First-principles data

We ran r²SCAN on filled skutterudite BaFe4Sb12 and found that its n(Sb 5p) per atom summed over filled states is 3.4 and its mean energy of the filled antimony 5p states measured from the Fermi level is -3.11 eV.
We ran r2SCAN+rVV10 on Ta(110) on Al-ended Ti3AlC2(0001) (312 MAX structure) and found that its work of separation W_sep is 4.11 J/m^2, its W_adh (upper limit 2 × metal surface energy) is 4.11 J/m^2, its contact angle (CA) is 64 deg and its separation between the metal and substrate slabs is 2.28 Å.
We ran HSE06 on CaCu2As2 in P-3m1, trigonal (in the CaMn2As2 lattice) and found that its calculated E_gap is 0.0 eV.
We ran r2SCAN on a learned potential's paths on O vacancy (V_{O}) diffusion in orthorhombic calcium metatantalate (ion charge: -2, path: the easiest) and found that its diffusion energy barrier is 0.96 eV.
When HgZr(AsO4)2 in C2/m, monoclinic is calculated with r2SCAN+rVV10, the volume is 15 Å^3/atom.
We ran HSE06 on CoSi2(001)/Si0.5Ge0.5(001) interface with Bi substituted for Ge or Si (1.62 × 10¹⁴ atoms per square centimeter) (remark: the contact is strongly strained; a lone dopant may differ; an idealized interface; the same calculation in r2SCAN failed its lab check) and found that its ΔE_seg (Si0.5Ge0.5 bulk → interface) is -0.80 eV, its ΔE_seg (CoSi2 bulk → interface) is -1.58 eV and its ΔE for solute transfer (bulk Si0.5Ge0.5 → bulk CoSi2) is 0.78 eV.
When SrCrF5 in P212121, orthorhombic is calculated with r2SCAN+U, the mean net atomic charge of Sr from Bader analysis is 1.77 e, the mean net atomic charge of Cr from Bader analysis is 2.05 e and the mean net atomic charge of F from Bader analysis is -0.76 e.
When 5H-CaAlSi in P-6m2 is calculated with r²SCAN, the avg. Bader vol. (Ca) is 14.7 Å^3, the avg. Bader vol. (Al) is 13.9 Å^3 and the avg. Bader vol. (Si) is 38.1 Å^3.
We ran PBEsol on TaIr5 in Cmmm, orthorhombic (+1.5% (001) biaxial strain) and found that its density of states N(E) averaged over approximately EF ± 0.2 eV is 0.638 states/eV per atom, its E(ε) − E(0) is 12.24 meV per atom and its mean in-plane stress σ∥ (positive = tensile) is 8.764 GPa.
When C11H12N4O in P-1, triclinic is calculated with r2SCAN+rVV10, the mean net atomic charge of C from Bader analysis is 0.35 e, the mean net atomic charge of H from Bader analysis is 0.14 e, the mean net atomic charge of O from Bader analysis is -1.27 e and the mean net atomic charge of N from Bader analysis is -1.06 e.
When Mn3SnO8 in P2, monoclinic is calculated with r2SCAN+U, the n(Mn 3d) per atom summed over filled states is 4.8, the normalized first moment of the occupied Mn 3d projected density of states about the VBM is -4.03 eV, the n(Sn 5s) per atom summed over filled states is 0.6, the normalized first moment of the occupied Sn 5s projected density of states about the VBM is -6.77 eV, the n(Sn 5p) per atom summed over filled states is 0.8 and the normalized first moment of the occupied Sn 5p projected density of states about the VBM is -4.49 eV.
We ran rVV10 on an atomically thin sheet of titanium diselenide in R-3m, rhombohedral (2-layer) and found that its density of states N(E) averaged over approximately EF ± 0.2 eV is 0.307 states/eV per atom.
When YAl2Ga2N5 in R3m, rhombohedral is calculated with r²SCAN, the ρ is 4.800 g cm⁻³, the mean nearest-neighbour distance is 1.945 Å, the cell parameter a is 3.231 Å, the unit-cell parameter c is 40.44 Å and the mean bond length between the Y site and its 4 nearest neighbours is 2.180 Å.
We ran r²SCAN on TbCrB4 in Pbam and found that its resistivity–mean free path product along the worst axis is 260 ×10⁻¹⁶ Ω m².
We ran HSE06 on RuNiAl2 in P4/mmm, tetragonal (remark: doubtful: it includes the strain energy of another functional's geometry) and found that its formation energy from the elements is -0.9 eV atom⁻¹.
When Ca5IrAu2 in Pbam is calculated with r²SCAN, the calculated E_gap is 0.0 eV.
When a H_{i} center in BeCdSi2P4 in I-4, tetragonal (under the most favorable growth conditions for the defect) is calculated with r2SCAN with HSE06 band edges, the formation energy with the Fermi level at midgap is 1.63 eV.
When an Al_{Ta} center in titanite-type CaAlTaO5 (under the most favorable growth conditions for the defect) is calculated with r2SCAN with HSE06 band edges, the formation energy in the -1 charge state with the Fermi level at the valence band maximum is 4.36 eV and the formation energy in the -2 charge state with the Fermi level at the valence band maximum is 6.34 eV.
We ran r²SCAN on Zr3Ag4Zn2 in Cccm, orthorhombic and found that its Zr 4d contribution to N(EF) in states per eV per Zr atom is 0.69, its Ag 4d contribution to N(EF) in states per eV per Ag atom is 0.037 and its Zn 3d contribution to N(EF) in states per eV per Zn atom is 0.007.
We ran r2SCAN with spin–orbit coupling on electron transport in Na2ZnSi2O6 in Fdd2, orthorhombic and found that its S at carrier concentration 1e+18 cm⁻³ and T = 600 K is -488 μV/K, its S at carrier concentration 1e+19 cm⁻³ and T = 600 K is -293 μV/K and its S at carrier concentration 1e+20 cm⁻³ and T = 600 K is -120 μV/K.
When Mg6NiCrO8 in P4/mmm, tetragonal is calculated with r2SCAN+U, the avg. Bader vol. (Mg) is 4.5 Å^3, the avg. Bader vol. (Ni) is 8.6 Å^3, the avg. Bader vol. (Cr) is 9.2 Å^3 and the avg. Bader vol. (O) is 13.3 Å^3.
When an atomically thin sheet of Sb2STe2 in P2/m, monoclinic (2-layer) is calculated with HSE06+D3, the calculated minimum direct energy gap is 0.696 eV.
We ran r²SCAN on CdSiN2 in Pna21, orthorhombic (at 300 kelvin) and found that its frequency at 50% cumulative lattice thermal conductivity for 100 nm grains is 82 cm^-1 and its frequency at 90% cumulative lattice thermal conductivity for 100 nm grains is 372 cm^-1.
When C2I6Se in P21/m (at 3 GPa) is calculated with r2SCAN+D3(BJ), the calculated E_gap is 0.2 eV.
We ran r²SCAN on FrZn4P3 in P4/mmm, tetragonal and found that its effective mass of electrons in the (001) plane is 0.17 m₀ and its electron effective mass along the c axis is 46 m₀.
We ran r2SCAN with HSE06 band edges on a V_{Ba} center in high-temperature barium metasilicate (under the most favorable growth conditions for the defect) (remark: further charges may be stable) and found that its formation energy in the -1 charge state with the Fermi level at the valence band maximum is 5.53 eV and its formation energy in the -2 charge state with the Fermi level at the valence band maximum is 7.49 eV.
We ran r²SCAN on Y3PdPt8 in R3m, rhombohedral and found that its B0 is 174 GPa.
When PrCrO4Cl in C2/m, monoclinic is calculated with r²SCAN, the effective mass of electrons is 2.80 m₀.
When Li4InO2 in P-3m1, trigonal is calculated with r²SCAN, the volume is 13 Å^3/atom.
When Ta4N5 in I4/m, tetragonal is calculated with r²SCAN, the G-modulus is 182 GPa, the Young's modulus is 457 GPa, the Poisson's ratio is 0.26, the ρ is 13.1 g cm⁻³, the hydrostatic bulk modulus is 311 GPa and the universal anisotropy factor AU is 0.52.
When Sc5Ni2Pd in I4/mcm, tetragonal is calculated with r²SCAN, the CIELAB lightness L* is 76, the redness (a*) is 2, the colour coordinate b* is 2 and the C* (CIELAB color) is 3.
We ran GW (G₀W₀@r2SCAN) on half-Heusler TiPtSn in F-43m and found that its calculated E_gap is 1.0 eV.